Simulation summary

formula & space group & functional & remark & result \\
\hline
rubidium nickel tin oxide (RbNiSn3O8) & No. 8 & PBE+U & another spin order may be lower & total magnetic moment 1.00 μB/formula unit \\
potassium iridium fluoride (KIrF6) & No. 148 & DFT-r2SCAN & - & magnetic moment 0.00 μB/formula unit \\
KC2N3 & Imm2 & DFT-r2SCAN & - & total magnetic moment 0.00 μB per formula unit \\
sodium chromium telluride (NaCrTe3) & No. 63 & DFT-PBE & - & total spin moment 0.00 μB/formula unit \\